Computed values

Calculations on PtSi2Ti (Cmcm) with HSE yield a cell volume V of 243.0 Å³ and a number of formula units Z of 4. With PET-OMat-S (machine-learned potential), we obtain for Co2Ge2V (I4/mmm) a cell volume V of 137.6 Å³ and a number of formula units Z of 2. Calculations on AuBr4Li3 (I4/mmm) with GGA-PBE yield a cell volume V (16 atoms) of 362.4 Å³. With r²SCAN, we obtain for AgAu2Sc2 (P4/mbm) a cell volume V (10 atoms) of 197.1 Å³. With r²SCAN, we obtain for A15 GeTa3 a cell volume V (8 atoms) of 136.4 Å³ and a volume per atom of 17.05 Å³. Calculations on CrTe (Fm-3m) with PET-OMat-S (machine-learned potential) yield a cell volume V (Z = 4) of 188.0 Å³. With BEEF-vdW, we obtain for GeSn2Te3 (C2/c) a cell volume V (24 atoms) of 772.8 Å³ and a volume per atom of 32.20 Å³. With r²SCAN, we obtain for Bi4CdCuS8 (C2/m) a cell volume V (Z = 2) of 678.4 Å³.